First-principles data

We ran r2SCAN meta-GGA on a neutral O monovacancy (V$_{\mathrm{O}}$) in Ba$_{5}$Nb$_{4}$O$_{15}$ (P$\bar{3}$m1, #164) (Wyckoff 6i, x = 0.16, y = 0.84, z = 0.39, oxygen-rich growth) and found that its defect formation energy (no ionic relaxation) is 6.44 eV and its ΔM$_{net}$ is 0.0 μ_B. When a neutral Zn monovacancy (V$_{\mathrm{Zn}}$) in LaZnSn (P6$_{3}$/mmc, #194) (Zn-rich regime) is calculated with r2SCAN meta-GGA, the defect formation energy (no ionic relaxation) is 1.29 eV. We ran r2SCAN meta-GGA on a neutral vanadium monovacancy (v$_{\mathrm{V}}$) in VFe$_{5}$ (P4/mmm, #123) (V-rich regime) (remark: ends as Fe on V's site beside a vacancy of Fe) and found that its defect formation energy (no ionic relaxation) is 3.25 eV and its ΔM$_{net}$ is 2 μ_B. When a neutral Cu monovacancy (V$_{\mathrm{Cu}}$) in NiAs-type CuSn (Cu-rich regime) is calculated with r2SCAN meta-GGA, the defect formation energy (no ionic relaxation) is 0.63 eV and the ΔM$_{net}$ is 0.0 μ_B.